cubic perovskite TiCaO3 was studied in optB88-vdW, where its unit cell volume (Z = 1) equals 57.80 Å³.
Sn3MgCu2S8 (#166) was studied in r²SCAN+rVV10, where its unit cell volume (hexagonal axes) equals 842.1 Å³ and its number of formula units Z equals 3.
FeTi (#221) was studied in r²SCAN, where its conventional cell volume (2 atoms) equals 25.36 Å³.
Within r²SCAN, Fe8Al3 (R-3m) is found to have a volume of the conventional unit cell (hexagonal axes) of 401.3 Å³ and a number of formula units Z of 3.
CuAu5 (#38) was studied in PET-OMat-S (machine-learned potential), where its volume of the conventional unit cell (12 atoms) equals 205.0 Å³ and its volume per atom equals 17.09 Å³.
Within MACE-MPA-0 (machine-learned potential), TlAgSr2O4 (#123) is found to have a volume of the unit cell of 157.7 Å³ and a number of formula units Z of 1.
Ge2TeS (#26) was studied in PBE, where its unit cell volume equals 208.2 Å³, its number of atoms in the cell equals 8 and its volume per atom equals 26.02 Å³.
TeSe3O8 (Pm) was studied in rev-vdW-DF2, where its unit-cell volume equals 172.9 Å³ and its number of formula units Z equals 1.
Within PBEsol, ScAu2 (I4/mmm) is found to have a conventional cell volume of 107.0 Å³ and a number of atoms in the cell of 6.
α-MoB was studied in rev-vdW-DF2, where its unit cell volume (Z = 8) equals 165.2 Å³.
Within MACE-MPA-0 (machine-learned potential), In3Ru6TaZr2 (#65) is found to have a unit-cell volume (24 atoms) of 406.2 Å³.
AuCu3-type In3Sc (#221) was studied in PET-OMat-S (machine-learned potential), where its volume of the unit cell (4 atoms) equals 94.09 Å³.
Within r²SCAN, RbSeO2F (#8) is found to have a cell volume V of 183.9 Å³, a number of atoms in the cell of 10 and a volume per atom of 18.39 Å³.
Ba3Lu2O5Te (P4/mmm) was studied in r²SCAN, where its volume of the unit cell (Z = 1) equals 224.2 Å³.
Within r²SCAN, GaAlSb2 (P3m1) is found to have a cell volume V of 349.8 Å³, a number of formula units Z of 3 and a volume per atom of 29.15 Å³.
Within r²SCAN+rVV10, AlAgP2S6 (#4) is found to have a volume of the conventional unit cell (20 atoms) of 406.8 Å³.
TaAgRb2S4 (#82) was studied in HSEsol, where its cell volume V (Z = 2) equals 467.4 Å³.
PbCa2 (#62) was studied in r²SCAN, where its cell volume V equals 391.2 Å³ and its number of formula units Z equals 4.
CuRuNb (#194) was studied in LDA, where its unit-cell volume equals 82.17 Å³ and its number of formula units Z equals 2.
Sc3C (#166) was studied in PBEsol, where its unit cell volume (hexagonal axes, 12 atoms) equals 228.9 Å³.
Within PET-OMat-S (machine-learned potential), PtCr3Hf2 (#166) is found to have a unit cell volume (hexagonal axes) of 277.1 Å³ and a number of formula units Z of 3.
AlGa2NiIr2Ti3 (#38) was studied in PBEsol, where its volume of the conventional unit cell equals 258.8 Å³, its number of atoms in the cell equals 18 and its volume per atom equals 14.38 Å³.
Within MACE-MPA-0 (machine-learned potential), Ga2Fe (#123) is found to have a volume of the unit cell (Z = 1) of 44.33 Å³.
ZrGeTe4 (Cmc21) was studied in r²SCAN, where its unit cell volume (Z = 4) equals 754.8 Å³.
Within r²SCAN+D4, CuHg2AlS4 (I-4) is found to have a volume of the unit cell of 344.9 Å³, a number of formula units Z of 2 and a volume per atom of 21.56 Å³.
Within PET-OMAD-S (machine-learned potential), FeB-type ZrSi is found to have a unit cell volume of 138.3 Å³ and a number of formula units Z of 4.
Within LDA, Ge5C3 (#25) is found to have a cell volume V of 108.3 Å³, a number of atoms in the cell of 8 and a volume per atom of 13.54 Å³.
Within HSE06, MoTi5 (#65) is found to have a unit cell volume (Z = 2) of 202.2 Å³.
Within HSE06+D3(BJ), C4H5BrN2O (#2) is found to have a unit-cell volume (Z = 2) of 290.2 Å³.
LaSi2NbO8 (#119) was studied in PET-OMat-S (machine-learned potential), where its unit-cell volume (24 atoms) equals 292.7 Å³ and its volume per atom equals 12.20 Å³.
CdK2Cl2Br2 (#139) was studied in PBEsol, where its volume of the unit cell equals 432.0 Å³ and its number of formula units Z equals 2.
AlGa4YN6 (#156) was studied in PBE, where its volume of the unit cell (Z = 1) equals 150.9 Å³.